ordered Mg0.5Zn0.5O (No. 166); MACE-MPA-0 (machine-learned potential); unit-cell volume (hexagonal axes) 238.4 Å³; number of atoms in the cell 24
beryllium orthophosphate (No. 15); HSE06; unit-cell volume 504.9 Å³; number of atoms in the cell 52; volume per atom 9.710 Å³
alpha-tungsten(VI) chloride; r²SCAN; unit-cell volume (hexagonal axes) 578.6 Å³; number of atoms in the cell 21
Pb3Cd2S5 (No. 139); HSE06; unit-cell volume 485.6 Å³; number of atoms in the cell 20
CoAsTe (No. 198); r2SCAN+rVV10; unit-cell volume 212.3 Å³; number of formula units Z 4; volume per atom 17.69 Å³
VCu2 (No. 191); SevenNet-0 (machine-learned potential); unit-cell volume 36.67 Å³; number of atoms in the cell 3
LaAlSi (No. 109); r²SCAN; unit-cell volume (Z = 4) 275.9 Å³
KLaSn2O6 (No. 123); r²SCAN; unit-cell volume 134.3 Å³; number of atoms in the cell 10
C10H6F3N (P212121); r2SCAN+rVV10; unit-cell volume (80 atoms) 797.6 Å³
Y9ZnGa2 (No. 65); PBEsol; unit-cell volume 640.9 Å³; number of formula units Z 2
Ca2TiMoO6 (No. 123); PBEsol; unit-cell volume (Z = 1) 116.6 Å³
LiNb2Ir2Al2 (No. 115); r²SCAN; unit-cell volume 112.4 Å³; number of atoms in the cell 7
CaIn3Ge4 (No. 13); r²SCAN; unit-cell volume 1978 Å³; number of formula units Z 10
Tl5SmTe4 (No. 2); r2SCAN+rVV10; unit-cell volume (Z = 3) 1001 Å³
Mn2As (P4/nmm); r2SCAN+rVV10; unit-cell volume (6 atoms) 90.54 Å³
Mo3PdPt2Si3 (No. 156); PET-OMat-S (machine-learned potential); unit-cell volume (Z = 1) 157.8 Å³
Heusler MnNi2Ge (Fm-3m); r²SCAN; unit-cell volume 191.8 Å³; number of formula units Z 4; volume per atom 11.99 Å³
ReMo3SSe7 (No. 6); rev-vdW-DF2; unit-cell volume (Z = 1) 241.0 Å³
CsNaHgSe2 (I-4m2); PBEsol+D3(BJ); unit-cell volume 277.2 Å³; number of formula units Z 2
Mn2Co3In (No. 65); PBEsol; unit-cell volume 146.4 Å³; number of formula units Z 2
HfW7N8 (Cmmm); PBEsol; unit-cell volume 330.3 Å³; number of atoms in the cell 32
NaNbTe2 (No. 194); r²SCAN; unit-cell volume 203.9 Å³; number of formula units Z 2
Zr3Co4Zn (No. 166); MACE-MPA-0 (machine-learned potential); unit-cell volume (hexagonal axes, Z = 3) 360.4 Å³
La2SbTe3 (No. 129); r2SCAN+rVV10; unit-cell volume 378.2 Å³; number of atoms in the cell 12; volume per atom 31.52 Å³